We ran DFT (r2SCAN) on monoclinic AgHgSe (silver mercury selenide) (No. 12) and found that its volume of the unit cell (12 atoms) is 310.2 Å³.
When orthorhombic LiGaO2 (lithium gallium oxide) (No. 26) is calculated with r2SCAN+rVV10, the volume of the unit cell (Z = 2) is 84.08 Å³.
When trigonal Ta3C2 (tantalum carbide) (No. 164) is calculated with DFT (r2SCAN), the volume of the unit cell is 255.2 Å³, the number of atoms in the cell is 20 and the volume per atom is 12.76 Å³.
We ran hybrid DFT (HSE06) on InPd4Bi3 (Imm2) and found that its volume of the unit cell is 347.8 Å³ and its number of atoms in the cell is 16.
We ran MACE-MPA-0 (machine-learned potential) on tetragonal Pb2Mg3As2O2 (No. 139) and found that its volume of the unit cell (Z = 2) is 343.6 Å³.
When orthorhombic intermetallic Zr8Sn (No. 63) is calculated with DFT (r2SCAN), the volume of the unit cell (36 atoms) is 829.4 Å³.
When TiO (P-62m) is calculated with DFT-PBE, the volume of the unit cell is 62.86 Å³, the number of atoms in the cell is 6 and the volume per atom is 10.48 Å³.
We ran MACE-MPA-0 (machine-learned potential) on trigonal LiAgI2O6 (No. 143) and found that its volume of the unit cell is 163.7 Å³ and its number of atoms in the cell is 10.